DFT results

r2SCAN meta-GGA predicts that Sn$_{3}$HfO$_{8}$ in P2, No. 3 has a volume of the conventional unit cell of 143.8 Å³, a number of atoms in the cell of 12 and a volume per atom of 11.99 Å³.

r2SCAN meta-GGA predicts that TcMoZr$_{2}$ in Fm$\bar{3}$m, No. 225 has a volume of the conventional unit cell (Z = 4) of 288.3 Å³.

PET-OMat-S (machine-learned potential) predicts that MnCo in R$\bar{3}$m, No. 166 has a volume of the conventional unit cell (hexagonal axes, 6 atoms) of 62.28 Å³.

DFT (PBEsol) gives AlIn$_{3}$Sc$_{2}$N$_{6}$ in C2/m, No. 12 a volume of the conventional unit cell (Z = 2) of 273.9 Å³ and a volume per atom of 11.41 Å³.

r2SCAN+rVV10 predicts that Bi2VSe4 in C2/m has a volume of the conventional unit cell (Z = 4) of 728.6 Å³.

r2SCAN meta-GGA gives WNiSb$_{2}$ in P6$_{3}$/mmc, No. 194 a volume of the conventional unit cell of 149.8 Å³, a number of formula units Z of 2 and a volume per atom of 18.73 Å³.

r2SCAN meta-GGA gives WC-type MoP a volume of the conventional unit cell of 28.84 Å³ and a number of atoms in the cell of 2.

r2SCAN meta-GGA gives Y$_{3}$CdN in Pm$\bar{3}$m, No. 221 a volume of the conventional unit cell (Z = 1) of 112.2 Å³.